CuAl4 (R-3m) / optPBE-vdW / conventional cell volume (hexagonal axes, 15 atoms) 234.4 Å³
Cd2Mg2S3Te (Pm) / PET-MAD-S 1.6 (machine-learned potential) / conventional cell volume 210.8 Å³ / number of atoms in the cell 8
Pt6S7O (R32) / r2SCAN meta-GGA / conventional cell volume (hexagonal axes) 784.8 Å³ / number of formula units Z 3
Ta2Ni23CuIn4Te4 (Amm2) / r2SCAN meta-GGA / conventional cell volume 941.1 Å³ / number of formula units Z 2 / volume per atom 13.84 Å³
TaV2Al (Fm-3m) / r2SCAN meta-GGA / conventional cell volume 247.2 Å³ / number of formula units Z 4
Ag2HgSnS2Te2 (C2) / DFT (PBEsol) / conventional cell volume 446.6 Å³ / number of atoms in the cell 16
MgMn5FeO12 (P1) / r2SCAN+U+rVV10 / conventional cell volume 203.1 Å³ / number of formula units Z 1
Sb11S18 (P1) / r2SCAN+rVV10 / conventional cell volume (Z = 1) 736.0 Å³ / volume per atom 25.38 Å³
NaCu3S2 (C2/m) / PET-MAD-S 1.6 (machine-learned potential) / conventional cell volume 393.7 Å³ / number of atoms in the cell 24 / volume per atom 16.40 Å³
Y2CdSe4 (P2/m) / HSEsol / conventional cell volume (7 atoms) 183.4 Å³
BaSrAl8 (Cmmm) / PET-OMAD-S (machine-learned potential) / conventional cell volume 446.9 Å³ / number of formula units Z 2
SrCaAl4O8 (F-43m) / rigid-ion Morse (force field) / conventional cell volume 635.2 Å³ / number of atoms in the cell 56 / volume per atom 11.34 Å³
Mg4Co (C2/c) / DFT (PBEsol) / conventional cell volume 386.0 Å³ / number of formula units Z 4
CsK2Cl3 (Immm) / HSE06 hybrid DFT / conventional cell volume (12 atoms) 432.2 Å³
LuSbO4 (C2/c) / HSE06 hybrid DFT / conventional cell volume (Z = 4) 288.0 Å³ / volume per atom 12.00 Å³
CaSnAs2O8 (C2/m) / r2SCAN meta-GGA / conventional cell volume (Z = 2) 326.4 Å³
HfTi8 (Amm2) / DFT (PBEsol) / conventional cell volume (Z = 2) 304.9 Å³
Nb5Ir (Cmmm) / r2SCAN meta-GGA / conventional cell volume (12 atoms) 206.3 Å³ / volume per atom 17.19 Å³
ε-CoSi / HSE06 hybrid DFT / conventional cell volume (8 atoms) 82.87 Å³
SnMo3S2Te6 (P3m1) / r2SCAN+rVV10 / conventional cell volume 295.8 Å³ / number of atoms in the cell 12 / volume per atom 24.65 Å³
K2MoO4 (C2/m) / r2SCAN meta-GGA / conventional cell volume (28 atoms) 506.5 Å³ / volume per atom 18.09 Å³
ZrPdAg (I4mm) / DFT (PBEsol) / conventional cell volume 105.0 Å³ / number of formula units Z 2
CaSb2O6 (P4_2/mnm) / HSE06 hybrid DFT / conventional cell volume (Z = 2) 222.5 Å³
Ag4Sn (C2/m) / HSE06 hybrid DFT / conventional cell volume (Z = 2) 187.5 Å³
AsAl2BN4 (Cm) / PET-OMAD-S (machine-learned potential) / conventional cell volume 151.0 Å³ / number of formula units Z 2
Cu4Rh2TiAl5 (I4/mmm) / DFT (PBEsol) / conventional cell volume 315.0 Å³ / number of atoms in the cell 24
AgGeP (R3m) / PET-OMat-S+D3(BJ) (machine-learned potential) / conventional cell volume (hexagonal axes, 9 atoms) 195.3 Å³ / volume per atom 21.70 Å³
Fe (Fm-3m) / PET-OMat-S (machine-learned potential) / conventional cell volume (4 atoms) 41.30 Å³
TaRh2B4 (Immm) / SevenNet-0 (machine-learned potential) (remark: doubtful: it relaxed to a cell whose proportions differ from the given one's by over 8%) / conventional cell volume 136.8 Å³ / number of formula units Z 2 / volume per atom 9.771 Å³
In5GaP6 (P-4m2) / DFT (PBEsol) / conventional cell volume (Z = 1) 293.5 Å³ / volume per atom 24.46 Å³
GeWO5 (I4mm) / CHGNet 0.3.0 (machine-learned potential) / conventional cell volume (14 atoms) 232.7 Å³
In3As2N (Cmc2_1) / BEEF-vdW / conventional cell volume 590.2 Å³ / number of atoms in the cell 24 / volume per atom 24.59 Å³